## TeS in P1, -2% biaxial strain in the (001) plane
DFT (PBEsol) results
atomic volume: 25.4 A^3/atom

## Rb2CuNi3F12 in R-3m
r²SCAN+U results
atomic volume: 14.2 A^3/atom

## HfS1.5Se1.5 in P21/m, random alloy
r²SCAN+rVV10 results
atomic volume: 22.2 A^3/atom

## TaWS2Se2 in P3m1, +1% biaxial strain in the (0001) plane
HSE06+D3(BJ) results
atomic volume: 18.9 A^3/atom

## TiPtTe4 in P2/m, at 0.5 GPa
DFT (LDA) results
atomic volume: 25.2 A^3/atom

## Ta2GaC in R3m
PET-OMat-S (machine-learned potential) results
atomic volume: 14.4 A^3/atom

## PbH2F6 in C2/c
r²SCAN+rVV10 results
atomic volume: 10.9 A^3/atom

## Ca3TeO6 in R-3
LAK results
atomic volume: 13.5 A^3/atom

## CaNiSi2 in P63/mmc
PET-OMAD-S (machine-learned potential) results
atomic volume: 16.9 A^3/atom

## TbRu2B2 in I4/mmm, -1.5% uniaxial strain along [110]
PET-OMat-S (machine-learned potential) results
atomic volume: 14.7 A^3/atom

## AgV2O5 in C2/m
r²SCAN+U results
atomic volume: 11.8 A^3/atom

## CsCe2S4 in Pnma
r²SCAN+rVV10 results
atomic volume: 28.9 A^3/atom